First-principles data

Crystal  Symmetry  System  Theory  Remark  Result
monoclinic Be2Ge2As3P  C2  -  r2SCAN  signs depend on the cell's orientation  electro-optical coefficient r32 -0.73 pm/V; electro-optical coefficient r22 0.10 pm/V
rhombohedral GaSb3STe5  R3m  at 1 gigapascals  r2SCAN  -  DOS near E_F (about ±0.2 eV) 0.115 states/eV per atom
monoclinic BaCe(PO4)2 (barium cerium(IV) phosphate)  C2/m  -  r2SCAN  -  formation energy per atom -3.0 eV per atom
tetragonal Mo8Nb  I4/mmm  -  PET-OMAD-S (machine-learned potential)  -  VRH shear modulus G 87.28 GPa; Young's modulus (Voigt–Reuss–Hill average) 234.2 GPa; elastic stiffness constant C11 407.0 GPa; elastic stiffness constant C12 166.0 GPa; elastic stiffness constant C13 165.4 GPa; elastic stiffness constant C33 410.5 GPa
alpha-aluminum(III) oxide  R-3c  Ge-on-Al substitution complexed with a Zn-on-Al substitution  HSE06  some electrons of Ge_Al–Zn_Al(-4) may be the host's own; Ge_Al–Zn_Al(-4) may not be converged  metastable transition level (3-/4-) above E_v 8.07 eV; metastable transition level (3-/4-) below E_c 0.04 eV
triclinic C17H13Cl2NO4  P-1  -  r²SCAN+rVV10  -  energy offset between the first and second valence bands 0.01 eV
trigonal Pt2MgSc2Y  P-3m1  -  r2SCAN  -  real part ε_1 of the complex permittivity for 633 nm light -3.5; optical dielectric constant (imaginary part, 633 nm) 12
W2Sn3S3Se7  P3m1  -  HSE06  doubtful: it includes the strain energy of another functional's geometry  formation energy per atom -0.3 eV per atom
orthorhombic AuRhGd2  Amm2  -  r2SCAN  -  local magnetic moment on Rh -0.17 μB
rhombohedral RbTmO2 (0001) covered by zircon-type ZrSiO4 (100)  -  -  r²SCAN+rVV10  -  work of separation 0.35 J m⁻²; shortest nearest-neighbor distance across the interface 3.10 Å; interface dipole potential 1.71 eV
W2MnB2  P4/mbm  -  r2SCAN  -  tungsten 5d density of states at the Fermi energy per eV per tungsten atom 0.44; manganese 3d density of states at the Fermi energy per eV per manganese atom 0.57; boron 2p density of states at the Fermi energy per eV per boron atom 0.055
trigonal AlGa7Te3Se5  P3m1  at 2 gigapascals  r²SCAN+D3(BJ)  -  atomic volume 25 A^3/atom
orthorhombic WURbO6  Imma  -  HSE06  -  largest absolute integrated magnetization in any U atomic sphere 0.88 μB
tetragonal Rh4MnY2P3  P-4m2  -  r2SCAN  -  formation energy per atom -1.1 eV per atom
monoclinic SnCdCu2Se2S2  C2  -  r2SCAN  -  average volume of copper atoms by Bader partitioning 14.9 Å^3; average volume of cadmium atoms by Bader partitioning 20.8 Å^3; average volume of tin atoms by Bader partitioning 20.6 Å^3; average volume of selenium atoms by Bader partitioning 29.7 Å^3; average volume of sulfur atoms by Bader partitioning 25.9 Å^3
tetragonal Al2Zn2Mg(100) surface  I4/mmm  film 5.8 angstroms in thickness  LDA  doubtful  DOS near E_F (about ±0.2 eV) 0.479 states/eV per atom